Calculated properties

Calculations on beta-strontium bromide (space group Fm-3m) with r²SCAN yield a conventional cell volume (Z = 4) of 405.8 Å³. With r²SCAN, we obtain for rock-salt yttrium monotelluride a unit-cell volume (Z = 4) of 234.3 Å³ and a volume per atom of 29.29 Å³. With MACE-MPA-0 (machine-learned potential), we obtain for Hg2MgTe3 (space group I4/mmm) a volume of the unit cell (12 atoms) of 356.0 Å³. With r²SCAN, we obtain for MgLa2NbO6 (space group R-3) a unit cell volume (hexagonal axes) of 380.2 Å³, a number of atoms in the cell of 30 and a volume per atom of 12.67 Å³. Calculations on boron nitride (space group Fmm2) with LDA yield a unit cell volume (8 atoms) of 68.68 Å³. Calculations on beta-Mg3As2 (space group P-3m1) with r2SCAN+rVV10 yield a unit cell volume of 105.0 Å³ and a number of atoms in the cell of 5. With PBE+D3(BJ), we obtain for chromium trioxide (space group Ama2) a conventional cell volume of 233.3 Å³ and a number of atoms in the cell of 16. With r²SCAN, we obtain for K2Pb2Ge2O7 (space group P-3) a unit-cell volume (Z = 1) of 229.4 Å³. With r²SCAN, we obtain for Pd6Au2Sn (space group P4_2/mnm) a cell volume (Z = 2) of 288.4 Å³. Calculations on NbPt2 (space group Immm) with r²SCAN yield a unit cell volume (6 atoms) of 94.92 Å³. Calculations on PbZn4Se5 (space group R3m) with PET-OMAD-S+D3(BJ) (machine-learned potential) yield a cell volume (hexagonal axes, Z = 3) of 718.9 Å³ and a volume per atom of 23.96 Å³. Calculations on CrB2O6 (space group I4_1) with r²SCAN yield a cell volume of 600.8 Å³ and a number of atoms in the cell of 36. With GGA-PBEsol, we obtain for PbHF (space group F-43m) a conventional cell volume of 194.6 Å³ and a number of atoms in the cell of 12. With r²SCAN, we obtain for Ag4Cd2Si2SeSTe6 (space group P1) a volume of the unit cell of 472.0 Å³ and a number of formula units Z of 1. Calculations on TiTaNbRu3 (space group Pmm2) with GGA-PBEsol yield a volume of the conventional unit cell of 180.5 Å³ and a number of atoms in the cell of 12. With PBE+U, we obtain for CaCuFeF7 (space group C2/c) a cell volume V of 553.2 Å³, a number of atoms in the cell of 40 and a volume per atom of 13.83 Å³.